Calculated properties

| crystal | space group | theory | remark | result |
|---|---|---|---|---|
| LiLa7Ni8O16(O2)8 | P1 | r2SCAN+U | the magnetic order is undecided | magnetic moment per formula unit 0.01 μB |
| LaPdO3 | R-3c | DFT (r2SCAN) | - | magnetic moment per formula unit 0.27 μB |
| trigonal Bi₂Ca₂Sr | P3̄m1, no. 164 | DFT (r2SCAN) | - | net moment 0.00 μB/formula unit |
| olivine-type beryllium aluminium oxide | - | hybrid DFT (HSE06) | - | magnetic moment 0.00 μB per formula unit |
| CeIr2 | Fd-3m | r2SCAN+D4 | - | net moment 0.35 μB per formula unit |
| FePdTeO6 | P42nm | DFT (r2SCAN) | - | total magnetic moment per formula unit 0.00 μB |
| monoclinic Cu₂TeS₃ | Cc, no. 9 | DFT (PBE) | - | net moment 0.00 μB per formula unit |
| rhombohedral CaSiB₂O₆ | R3̄, no. 148 | DFT (r2SCAN) | - | net moment 0.00 μB/formula unit |